Calculated properties

When NOF3 (R3m) is calculated with rev-vdW-DF2, the volume of the unit cell (hexagonal axes) is 236.5 Å³, the number of atoms in the cell is 15 and the volume per atom is 15.77 Å³. We ran r2SCAN on the Dy-Mg-Cu compound DyMg2Cu9 (P6_3/mmc) and found that its volume of the unit cell is 340.6 Å³ and its number of formula units Z is 2. When the indium scandium nitride InSc5N6 (P-3m1) is calculated with MACE-MPA-0 (machine-learned potential), the volume of the unit cell is 141.1 Å³ and the number of atoms in the cell is 12. We ran rVV10 on C10O10Tc2 (C2/c) and found that its volume of the unit cell is 1402 Å³ and its number of atoms in the cell is 88. When the Pt-Pb-Sn compound Pt6PbSn (Fm-3m) is calculated with r2SCAN, the volume of the unit cell is 535.0 Å³, the number of formula units Z is 4 and the volume per atom is 16.72 Å³. When orthorhombic BaTiO3 is calculated with SevenNet-l3i5 (machine-learned potential), the volume of the unit cell is 135.7 Å³ and the number of atoms in the cell is 10. We ran PBEsol on Mg4SSeTe2 (Cm) and found that its volume of the unit cell is 456.7 Å³, its number of formula units Z is 2 and its volume per atom is 28.55 Å³. We ran LDA on Zn2P (Fm-3m) and found that its volume of the unit cell is 193.8 Å³ and its number of atoms in the cell is 12. We ran r2SCAN on Bi4O5Br2 (P2_1) and found that its volume of the unit cell (Z = 4) is 901.6 Å³. We ran r2SCAN on the lithium nickel gallium germanide Li3Ni2GaGe2 (R3m) and found that its volume of the unit cell (hexagonal axes) is 296.4 Å³ and its number of atoms in the cell is 24. When LaB2O4Cl (P-1) is calculated with PBEsol, the volume of the unit cell (16 atoms) is 213.0 Å³. When the cesium rubidium lead iodide CsRbPb2I6 (Pmn2_1) is calculated with PET-OMat-S+D3(BJ) (machine-learned potential), the volume of the unit cell is 867.6 Å³, the number of formula units Z is 2 and the volume per atom is 43.38 Å³. When the manganese cobalt oxide MnCo3O6 (Cmmm) is calculated with PBE+U, the volume of the unit cell (20 atoms) is 191.6 Å³. We ran PBEsol on the bismuth gallium nitride BiGaN2 (P-4m2) and found that its volume of the unit cell (Z = 1) is 61.76 Å³ and its volume per atom is 15.44 Å³. When Ag2AlO(BO3) (P2_1) is calculated with r2SCAN, the volume of the unit cell is 214.1 Å³ and the number of atoms in the cell is 16. When GeCSi10 (Cm) is calculated with r2SCAN, the volume of the unit cell (24 atoms) is 446.4 Å³. When the Pt-Ni compound PtNi5 (P-6m2) is calculated with MEAM (force field), the volume of the unit cell (Z = 1) is 71.25 Å³. When the titanium tantalum niobium silicide TiTaNbSi3 (I4mm) is calculated with r2SCAN, the volume of the unit cell (Z = 2) is 201.8 Å³. We ran r2SCAN on AgCu(SO4)2 (R-3) and found that its volume of the unit cell (hexagonal axes) is 411.5 Å³ and its number of formula units Z is 3. We ran r²SCAN+rVV10 on MoSe3SBr (P-1) and found that its volume of the unit cell (Z = 2) is 297.4 Å³ and its volume per atom is 24.78 Å³. We ran PET-OMat-S (machine-learned potential) on the Pd-Pt-Bi compound PdPtBi2 (P-3m1) and found that its volume of the unit cell is 93.78 Å³, its number of atoms in the cell is 4 and its volume per atom is 23.45 Å³. When the Ti-Ta-Pd compound Ti6TaPd9 (Pmma) is calculated with r2SCAN, the volume of the unit cell (Z = 2) is 497.3 Å³. We ran r2SCAN on Na3LaTi2Nb2O12 (C2) and found that its volume of the unit cell (Z = 2) is 475.2 Å³. When B82 Ni2In is calculated with r2SCAN, the volume of the unit cell is 81.93 Å³, the number of atoms in the cell is 6 and the volume per atom is 13.65 Å³. We ran PBEsol on the gold zinc germanide Au5Zn4Ge (P4/mmm) and found that its volume of the unit cell is 158.1 Å³, its number of formula units Z is 1 and its volume per atom is 15.81 Å³. We ran GFN1-xTB (tight binding) on rutile TiO2 (P4_2/mnm) and found that its volume of the unit cell is 55.58 Å³, its number of atoms in the cell is 6 and its volume per atom is 9.263 Å³. When K4HfO4 (C2/c) is calculated with r2SCAN, the volume of the unit cell (Z = 4) is 705.2 Å³. When Zr2Al3 (Fdd2) is calculated with LAK, the volume of the unit cell (Z = 8) is 760.8 Å³. We ran r²SCAN+rVV10 on C16H6Cl2N4 (P2_1/c) and found that its volume of the unit cell (56 atoms) is 615.4 Å³ and its volume per atom is 10.99 Å³. When SnGeSeTe (R3m) is calculated with PBE, the volume of the unit cell (hexagonal axes, 12 atoms) is 337.9 Å³ and the volume per atom is 28.16 Å³. When the Ni-Ag-Cu compound Ni2AgCu2 (I4mm) is calculated with PBEsol, the volume of the unit cell (Z = 2) is 120.3 Å³ and the volume per atom is 12.03 Å³. When the U-Pd-Ga compound UPdGa5 (P4/mmm) is calculated with r2SCAN, the volume of the unit cell (7 atoms) is 128.6 Å³.